Computed values

platinum cadmium germanide PtCdGe (space group F-43m, #216) by r²SCAN → cell volume 237.6 Å³, number of formula units Z 4
Nb1 O4 Sb1 (space group Cmmm, #65) by PBEsol → conventional cell volume (Z = 2) 158.4 Å³
tin lead selenide Sn4PbSe5 (space group I4/m, #87) by PET-OMat-S (machine-learned potential) → cell volume (20 atoms) 565.2 Å³
strontium tin oxide Sr3SnO4 (space group Cmc21, #36) by r²SCAN → unit-cell volume 549.1 Å³, number of atoms in the cell 32, volume per atom 17.16 Å³
calcium silver silicide Ca8Ag2Si (space group Cm, #8) by r²SCAN → cell volume 742.3 Å³, number of formula units Z 2, volume per atom 33.74 Å³
intermetallic Zr2Au2In (space group P4/mbm, #127) by r²SCAN → unit cell volume 206.1 Å³, number of atoms in the cell 10
yttrium iridium carbide YIrC (space group P42/mmc, #131) by r²SCAN → volume of the unit cell 99.30 Å³, number of formula units Z 2
rhodium pernitride (space group Pnnm, #58) by PET-OMat-S (machine-learned potential) → unit cell volume (6 atoms) 55.92 Å³, volume per atom 9.320 Å³
AgMn2GaSe4 (space group I-42m) by PBE0 (remark: not the ground state) → volume of the unit cell (Z = 2) 409.7 Å³, volume per atom 25.61 Å³
zirconia (space group Pnma, #62) by revTPSS → unit cell volume 257.2 Å³, number of atoms in the cell 12, volume per atom 21.44 Å³
intermetallic NbMo (space group Amm2, #38) by PBEsol → volume of the unit cell 260.4 Å³, number of formula units Z 8
HgS (space group R3m) by AM05 → unit cell volume (hexagonal axes, 36 atoms) 926.9 Å³